Computed values

compound & space group & functional & constant-volume specific heat (Cv, 298 K) [kJ/(kg K)] \\
\hline
MnLa4OSe6 & P6_3mc, #186 & DFT (r2SCAN) & 0.260 \\
MnZrF6 (manganese hexafluorozirconate) & R-3, #148 & r2SCAN+U & 0.656 \\